## InGeBi (space group Cm)
PET-OMat-S (machine-learned potential) results
volume of the conventional unit cell: 332.9 Å³
number of formula units Z: 4
volume per atom: 27.74 Å³

## TaOsSb (space group F-43m)
r2SCAN results
volume of the conventional unit cell (Z = 4): 237.6 Å³

## Zn3TlPAs2 (space group P-6m2)
r2SCAN results
volume of the conventional unit cell (Z = 1): 151.7 Å³

## Co2RhNi3Mg6 (space group Immm)
r2SCAN results
volume of the conventional unit cell: 329.3 Å³
number of formula units Z: 2

## NbSi2 (niobium disilicide) (space group Cmcm)
LDA results
volume of the conventional unit cell: 174.9 Å³
number of atoms in the cell: 12

## rutile TaO2 (space group P42/mnm)
CHGNet 0.3.0 (machine-learned potential) results
volume of the conventional unit cell: 71.90 Å³
number of formula units Z: 2

## InAl5N6 (space group R3)
PBEsol results
volume of the conventional unit cell (hexagonal axes): 403.1 Å³
number of atoms in the cell: 36

## Ag2Mg3S4 (space group I222)
PBE results
volume of the conventional unit cell (Z = 2): 425.7 Å³

## B4As3P (space group P6_3mc)
PET-MAD-S 1.6 (machine-learned potential) results
volume of the conventional unit cell (16 atoms): 210.8 Å³
volume per atom: 13.18 Å³

## YRh3P2 (space group C2/m)
r2SCAN results
volume of the conventional unit cell: 553.0 Å³
number of atoms in the cell: 36

## NiFe5O8 (space group R-3m)
r2SCAN results
volume of the conventional unit cell (hexagonal axes, 42 atoms): 433.9 Å³

## CaCdCu4O6 (space group Pmm2)
SevenNet-0 (machine-learned potential) results
volume of the conventional unit cell: 151.6 Å³
number of formula units Z: 1
volume per atom: 12.63 Å³

## Y2InGa (space group P4/mmm)
HSE06 results
remark: doubtful: it relaxed to a cell whose proportions differ from the given one's by over 8%
volume of the conventional unit cell: 98.36 Å³
number of formula units Z: 1

## ZrNi4Cd (space group F-43m)
BEEF-vdW results
volume of the conventional unit cell (Z = 4): 334.8 Å³

## Ca2Ni3Sn5 (space group Ibam)
r2SCAN results
volume of the conventional unit cell: 840.0 Å³
number of formula units Z: 4
volume per atom: 21.00 Å³

## ordered Mo5Ge1.5Si1.5 (space group Fmm2)
MACE-MPA-0 (machine-learned potential) results
volume of the conventional unit cell: 933.6 Å³
number of atoms in the cell: 64

## V2Au3Zn (space group P4/mmm)
r2SCAN results
volume of the conventional unit cell (6 atoms): 95.71 Å³
volume per atom: 15.95 Å³

## PtSSe (space group P2/m)
HSE06+D3(BJ) results
remark: doubtful: it relaxed to a cell whose proportions differ from the given one's by over 8%
volume of the conventional unit cell (Z = 2): 108.9 Å³

## wolframite-type scandium tantalate (space group P2/c)
HSE06+D3 results
volume of the conventional unit cell: 136.6 Å³
number of atoms in the cell: 12

## SnPtTe4 (space group Imma)
r2SCAN results
volume of the conventional unit cell (Z = 4): 765.7 Å³

## IrSb (space group Fm-3m)
r2SCAN results
volume of the conventional unit cell: 157.9 Å³
number of formula units Z: 4

## AgAl (space group P63/mmc)
LDA results
volume of the conventional unit cell (4 atoms): 63.39 Å³
volume per atom: 15.85 Å³

## MoPdSe4 (space group P21/c)
PBEsol results
volume of the conventional unit cell (12 atoms): 227.7 Å³

## B1 hafnium nitride
PBE results
volume of the conventional unit cell (Z = 4): 92.10 Å³

## K4Sb3 (space group Cmcm)
r²SCAN+rVV10 results
volume of the conventional unit cell (28 atoms): 1100 Å³

## B2 ruthenium aluminide (space group Pm-3m)
PBEsol results
volume of the conventional unit cell (Z = 1): 26.36 Å³

## ordered CdS0.5Se0.5 (space group Pmn2_1)
r2SCAN results
volume of the conventional unit cell: 217.1 Å³
number of atoms in the cell: 8

## Os2NbGa (space group Fm-3m)
r2SCAN results
volume of the conventional unit cell (Z = 4): 238.9 Å³
volume per atom: 14.93 Å³

## Au2Si3Bi (space group Cmcm)
r2SCAN results
volume of the conventional unit cell (24 atoms): 527.3 Å³

## C54 TiSi2 (space group Fddd)
PBE results
volume of the conventional unit cell: 341.8 Å³
number of formula units Z: 8
volume per atom: 14.24 Å³

## LaTe (lanthanum monotelluride) (space group I4/mmm)
r2SCAN results
volume of the conventional unit cell: 136.9 Å³
number of formula units Z: 2

## Rb2CuTaSe4 (space group Fddd)
r2SCAN results
volume of the conventional unit cell (64 atoms): 2015 Å³
volume per atom: 31.48 Å³